* MgTh8C5 (#12): r²SCAN unit cell volume 653.0 Å³, number of atoms in the cell 28, volume per atom 23.32 Å³
* cubic SnBaO3: GGA-PBE unit cell volume (5 atoms) 75.26 Å³
* Mn2Sr2As2O (#49): r²SCAN unit-cell volume 321.3 Å³, number of formula units Z 2
* LiSe (Immm): r²SCAN unit cell volume (8 atoms) 153.9 Å³
* diamond-cubic Ge (#227): PET-OMat-S (machine-learned potential) conventional cell volume 191.9 Å³, number of atoms in the cell 8
* TiMgF6 (#148): LDA cell volume (hexagonal axes) 301.3 Å³, number of atoms in the cell 24, volume per atom 12.55 Å³
* Ni2Nb2Si3Ge (P4mm): optPBE-vdW conventional cell volume (8 atoms) 113.2 Å³
* Mn5Se8 (#12): GGA-PBE volume of the unit cell 552.9 Å³, number of formula units Z 2, volume per atom 21.27 Å³
* SnRbF3 (#186): GGA-PBEsol cell volume 281.5 Å³, number of formula units Z 2
* CdZn4O5 (P-4m2): HSE cell volume (40 atoms) 508.4 Å³
* NaGaS2 (P-3m1): GGA-PBEsol cell volume 73.53 Å³, number of formula units Z 1, volume per atom 18.38 Å³
* PaOF3 (#65): r2SCAN+rVV10 cell volume (20 atoms) 381.8 Å³
* Ca4HgTe4S (Immm): r²SCAN volume of the conventional unit cell (Z = 2) 606.0 Å³
* ZnMgSiO4 (#74): rigid-ion Morse (force field) conventional cell volume 266.8 Å³, number of formula units Z 4
* Sn7InPd6 (#8): PET-OMAD-S (machine-learned potential) unit cell volume 578.2 Å³, number of formula units Z 2, volume per atom 20.65 Å³
* BiYNa2Se4 (#10): r²SCAN unit-cell volume 210.3 Å³, number of atoms in the cell 8